Calculated properties

Task: estimate the r2SCAN result for tetragonal ZnNi12Fe3 in P4/mmm, tetragonal.
Answer: Js 1.14 T and spin polarization at the Fermi level -40 %

Q: What does mBJ give for anti-La2O3-type Mg3N2 (-1.5% (11-20) biaxial strain)?
A: The hole conductivity effective mass (directional harmonic mean) is 0.627 m_0.

Task: estimate the r2SCAN+SOC result for triclinic Bi4Ba8O17 in P1, triclinic (remark: The undoped crystal's own electrons and holes change the coefficient by 10 μV/K or more up to 10¹⁸ per cm³ at 900 K, and the second set's often at heavier doping and lower temperature too. Those values hang on the gap, and on giving electrons and holes the same relaxation time. r2SCAN usually makes a gap too narrow. HSE06 gives these bands a gap of 1.60 eV).
Answer: intrinsic thermopower at 600 K -155 μV/K and intrinsic thermopower at 900 K -123 μV/K

Q: What does r2SCAN give for orthorhombic Mo4NbHf in Cmmm, orthorhombic?
A: The color coordinate L* is 81, the colour parameter a* is 0.00, the b* value is -1 and the C* is 1.